When CdGeN2 [Pna21] is calculated with DFT (r2SCAN) (remark: signs depend on the cell's orientation), the r13 (electronic contribution) is -0.04 pm/V, the r42 (electronic contribution) is 0.51 pm/V, the r51 (electronic contribution) is -0.04 pm/V, the r33 (electronic contribution) is -0.41 pm/V and the r23 (electronic contribution) is 0.51 pm/V.

When SrTaO2N [Cc] is calculated with DFT (r2SCAN) (remark: signs depend on the cell's orientation), the r33 (electronic contribution) is 1.20 pm/V, the r11 (electronic contribution) is -0.36 pm/V, the r31 (electronic contribution) is -0.61 pm/V, the r51 (electronic contribution) is 0.89 pm/V, the r13 (electronic contribution) is 0.95 pm/V and the r21 (electronic contribution) is -0.30 pm/V.